Computed values

InAl2As3 (Cc), at 300 K by r2SCAN+rVV10 → lattice thermal conductivity (κ_l) along [100] 22 W m⁻¹ K⁻¹, κ_L,b 19 W m⁻¹ K⁻¹, κ_lat (c axis) 20 W m⁻¹ K⁻¹